Compound & Symmetry & Method & Remark & Net moment [μB per formula unit] \\
\hline
monoclinic Fe$_8$Ga$_2$Sn & C2/m & r²SCAN & - & 20.74 \\
ZnP2N4 & R-3 & r²SCAN & - & 0.00 \\
tetragonal Bi$_7$O$_6$S$_2$F$_5$ & I4mm & r2SCAN+rVV10 & - & 0.00 \\
Mg2Ir3Si & R-3m & r²SCAN & - & 0.00 \\
monoclinic Sc$_2$GaTiO$_5$ & Pm & r2SCAN+U & - & 0.00 \\
trigonal Re$_4$S$_3$Se$_2$Te$_3$ & P3m1 & PBE+D3(BJ) & another spin order may be lower & 0.87 \\
tetragonal TaNb$_3$Pt$_4$In$_3$Ga & P$\bar{4}$2m & r2SCAN+rVV10 & - & 0.00 \\
Heusler ScCo$_2$Sn & - & DFT-LDA & other calculations of this phase find no net moment & 1.00 \\